{"formula": "LaPt₂Ge₃", "sg": "No. 139", "xc": "r2SCAN meta-GGA", "permittivity at 633 nm (ε1)": 1.7, "permittivity at 633 nm (ε2)": 15}